Simulation summary

PBEsol predicts that rubidium potassium copper arsenide (RbK2Cu3As2) (R-3m) has a unit cell volume (hexagonal axes, Z = 3) of 584.2 Å³.
r2SCAN+rVV10 gives Zn2Te3O8 (C2/c) a unit cell volume (Z = 4) of 748.3 Å³ and a volume per atom of 14.39 Å³.
rigid-ion Morse (force field) predicts that magnesium zinc titanium oxide (MgZnTi2O6) (C2/c) (remark: doubtful: it relaxed to a cell whose proportions differ from the given one's by over 8%) has a unit cell volume (40 atoms) of 543.7 Å³.
PET-OMat-S (machine-learned potential) gives lithium iron phosphide (LiFeP) (P4/nmm) a unit cell volume (Z = 2) of 79.80 Å³.